DFT results

compound & symmetry & method & result \\
\hline
Fe₂NiRh intermetallic & I4/mmm, No. 139 & DFT (r2SCAN) & largest atomic moment 3.25 μB; magnetisation 1.85 T; size of the spin polarisation at Fermi level 70 % \\
HfTi2C3 & P-3m1 & DFT-PBE & volume 10.9 Å³ per atom \\